{"formula": "monoclinic Al3AsTe3", "sg": "#8", "xc": "r2SCAN+rVV10", "cv at 298 K [J/g·K]": 0.296}
{"formula": "monoclinic TaNb6Rh2", "sg": "#12", "xc": "r2SCAN", "plasma frequency [eV]": 4.07, "vF,rms [×10⁵ m/s]": 3.87, "λ × ρ0 [×10⁻¹⁶ Ω m²]": 12.9, "min. plasma freq. [eV]": 3.97, "ωp,max [eV]": 4.12, "resistivity × MFP along the best axis [×10⁻¹⁶ Ω m²]": 12.3}
{"formula": "tetragonal CaMnCoP2", "sg": "#119", "xc": "r2SCAN", "minimum cobalt–phosphorus bond distance d_min [Å]": 2.27, "minimum manganese–phosphorus bond distance d_min [Å]": 2.27, "minimum calcium–phosphorus bond distance d_min [Å]": 3.09}
{"formula": "UHSeI", "sg": "R3m", "xc": "r2SCAN+rVV10", "U atomic magnetic moment μ(U) [μB]": 1.71, "Se atomic magnetic moment μ(Se) [μB]": -0.10, "I atomic magnetic moment μ(I) [μB]": -0.06}
{"formula": "K3YSc2S6", "sg": "C2/m", "xc": "r2SCAN shifted to the HSE06 gap", "direct-transition absorption onset at α = 1 × 10⁴ cm⁻¹ [eV]": 3.76, "theoretical excess of the optical onset over the energy gap [eV]": 0.78, "direct-transition absorption onset at α = 10 × 10⁴ cm⁻¹ [eV]": 3.84, "direct-transition absorption coefficient α(589 nm) [per μm]": 0.00, "ideal PCE at 0.5 μm absorber thickness (direct transitions only) [%]": 0.4}
{"formula": "Zr3Ir2CuAl3", "sg": "P-62m", "xc": "r2SCAN", "number of electrons in occupied 4d states per Zr atom": 3.0, "occupied Zr 4d band center relative to the Fermi level [eV]": -2.82, "number of electrons in occupied 5d states per Ir atom": 8.0, "occupied Ir 5d band center relative to the Fermi level [eV]": -3.27, "number of electrons in occupied 3d states per Cu atom": 9.7, "occupied Cu 3d band center relative to the Fermi level [eV]": -4.13}
{"formula": "Ba2PdPtO6", "sg": "P-3m1", "xc": "r2SCAN", "Ba-site Vzz [×10²¹ V/m²]": 17.0, "ηQ(Ba)": 0.00, "magnitude of e²qQ/h at the Ba site [MHz]": 96.8, "maximum barium nuclear quadrupole resonance (NQR) frequency [MHz]": 48.4, "O-site Vzz [×10²¹ V/m²]": -13.5, "ηQ(O)": 0.16}
{"formula": "orthorhombic CuInZrSe3", "sg": "#63", "case": "Sn on the In site (SnIn)", "xc": "HSE06", "charge-state transition level (+1/0) referenced to the VBM [eV]": 0.79, "charge-state transition level (+1/0) under the CBM [eV]": 0.00}
{"formula": "Au (001) coating on Ga2O3 (100) (β-gallia structure)", "xc": "r2SCAN+rVV10", "remark": "this method failed a lab check: a work of adhesion's change between two substrates", "W_sep [J/m²]": 0.68, "effective work of adhesion min(W_sep, 2γ_metal) [J/m²]": 0.68, "angle of contact [deg]": 121}
{"formula": "Pd3Pt5", "sg": "P4/mmm", "xc": "r2SCAN", "mean net atomic charge of Pd from Bader analysis [e]": 0.14, "mean net atomic charge of Pt from Bader analysis [e]": -0.08}
{"formula": "rhombohedral PbTiO3", "sg": "#148", "observed": "PbTiO3 (P4mm): density = 7.78 g/cm³ (ceramic); PbTiO3 (macedonite, P4mm): formation enthalpy = -1198.7 kJ/mol (298.15 K)", "xc": "r2SCAN", "ΔE_hull [meV per atom]": 20, "cohesive energy Ec [eV per atom]": 5.73, "volumetric mass density [g cm⁻³]": 6.15, "spin-orbit-corrected formation energy per atom [eV per atom]": -2.473}
{"formula": "hexagonal MnPtAl", "sg": "#194", "xc": "r2SCAN", "average volume per atom [A^3/atom]": 14.9}